First-principles data

KCr₂RuO₆ (potassium chromium ruthenium oxide) (space group #20) by r²SCAN (remark: the magnetic order is undecided) -> site magnetic moment (max.) 2.30 μB, net magnetization 0.24 T, energy gain of the FM state over the most stable alternative spin configuration -124 meV per magnetic atom